Mg-Pt-Ag compound Mg5PtAg4 (P4/mmm) by r2SCAN → energy above the convex hull 12 meV per atom, cohesive energy per atom 2.92 eV atom⁻¹, total density of states (TDOS) at EF 0.30 per eV per atom, Sommerfeld constant without mass enhancement 7.0 mJ/(mol K²), calculated density 7.09 g cm⁻³, spin-orbit-corrected formation energy per atom -0.340 eV atom⁻¹
YSc (Cm) by r2SCAN → energy above the convex hull 42 meV per atom, cohesive energy per atom 4.03 eV atom⁻¹, total density of states (TDOS) at EF 0.80 per eV per atom, Sommerfeld constant without mass enhancement 3.78 mJ/(mol K²), calculated density 3.82 g cm⁻³
Mg-In-Ga compound Mg2In3Ga4 (C2/c) by r2SCAN → energy above the convex hull 115 meV per atom, cohesive energy per atom 2.43 eV atom⁻¹, total density of states (TDOS) at EF 0.37 per eV per atom, Sommerfeld constant without mass enhancement 7.92 mJ/(mol K²), calculated density 5.79 g cm⁻³
Ba2LaTi2O7 (barium lanthanum titanium oxide) (I4/mmm) by r2SCAN+U → energy above the convex hull 8 meV per atom, total density of states (TDOS) at EF 0.09 per eV per atom, Sommerfeld constant without mass enhancement 2.5 mJ/(mol K²), calculated density 6.12 g cm⁻³
Am3TaO6Cl3 (P63/m) by r2SCAN → energy above the convex hull 0.0 meV per atom, cohesive energy per atom 5.73 eV atom⁻¹, total density of states (TDOS) at EF 0.60 per eV per atom, Sommerfeld constant without mass enhancement 18.6 mJ/(mol K²), calculated density 9.51 g cm⁻³, spin-orbit-corrected formation energy per atom -3.025 eV atom⁻¹
Sc-Hf-Zr compound ScHf4Zr3 (Pmm2) by r2SCAN → energy above the convex hull 40 meV per atom, cohesive energy per atom 5.80 eV atom⁻¹, total density of states (TDOS) at EF 0.84 per eV per atom, Sommerfeld constant without mass enhancement 15.84 mJ/(mol K²), calculated density 9.47 g cm⁻³, spin-orbit-corrected formation energy per atom 0.018 eV atom⁻¹
Ba5Ag2Ga (I4/mcm) by r2SCAN → energy above the convex hull 23 meV per atom, cohesive energy per atom 2.58 eV atom⁻¹, total density of states (TDOS) at EF 0.77 per eV per atom, Sommerfeld constant without mass enhancement 14.48 mJ/(mol K²), calculated density 4.98 g cm⁻³
Sc8P4S3 (C2/m) by r2SCAN → energy above the convex hull 20 meV per atom, cohesive energy per atom 5.43 eV atom⁻¹, total density of states (TDOS) at EF 0.43 per eV per atom, Sommerfeld constant without mass enhancement 15.3 mJ/(mol K²), calculated density 3.35 g cm⁻³
U (Cmcm) by r2SCAN → energy above the convex hull 0.0 meV per atom, cohesive energy per atom 5.46 eV atom⁻¹, total density of states (TDOS) at EF 1.90 per eV per atom, Sommerfeld constant without mass enhancement 4.48 mJ/(mol K²), calculated density 20.17 g cm⁻³ [experiment: cohesive energy 525 kJ/mol (heat of sublimation), Sommerfeld coefficient 10 mJ/(mol K²) (low-temperature calorimetry), density 18.9 g/cm³ (238U)]
Mg-Fe-Ga compound MgFeGa4 (Pmma) by r2SCAN → energy above the convex hull 56 meV per atom, cohesive energy per atom 3.03 eV atom⁻¹, total density of states (TDOS) at EF 0.24 per eV per atom, Sommerfeld constant without mass enhancement 3.36 mJ/(mol K²), calculated density 6.21 g cm⁻³
Ca6InO8 (Fm-3m) by r2SCAN → energy above the convex hull 80 meV per atom, cohesive energy per atom 5.32 eV atom⁻¹, total density of states (TDOS) at EF 0.31 per eV per atom, Sommerfeld constant without mass enhancement 10.8 mJ/(mol K²), calculated density 3.70 g cm⁻³
Pt2GeSi (Pmc21) by r2SCAN → energy above the convex hull 27 meV per atom, cohesive energy per atom 5.54 eV atom⁻¹, total density of states (TDOS) at EF 0.22 per eV per atom, Sommerfeld constant without mass enhancement 2.08 mJ/(mol K²), calculated density 12.91 g cm⁻³, spin-orbit-corrected formation energy per atom -0.536 eV atom⁻¹
Y2Ga12Al (P4/nbm) by r2SCAN → energy above the convex hull 49 meV per atom, cohesive energy per atom 3.33 eV atom⁻¹, total density of states (TDOS) at EF 0.17 per eV per atom, Sommerfeld constant without mass enhancement 5.9 mJ/(mol K²), calculated density 6.08 g cm⁻³
Mg2Pd8Sn (C2/m) by r2SCAN → energy above the convex hull 21 meV per atom, cohesive energy per atom 4.08 eV atom⁻¹, total density of states (TDOS) at EF 0.33 per eV per atom, Sommerfeld constant without mass enhancement 8.6 mJ/(mol K²), calculated density 9.87 g cm⁻³, spin-orbit-corrected formation energy per atom -0.490 eV atom⁻¹
Mo-Cr-Ga compound Mo3Cr3Ga2 (R32) by r2SCAN → energy above the convex hull 130 meV per atom, cohesive energy per atom 4.13 eV atom⁻¹, total density of states (TDOS) at EF 0.54 per eV per atom, Sommerfeld constant without mass enhancement 10.08 mJ/(mol K²), calculated density 8.75 g cm⁻³
Nb3Mo3Si2 (R32) by r2SCAN → energy above the convex hull 39 meV per atom, cohesive energy per atom 6.13 eV atom⁻¹, total density of states (TDOS) at EF 0.35 per eV per atom, Sommerfeld constant without mass enhancement 6.48 mJ/(mol K²), calculated density 8.34 g cm⁻³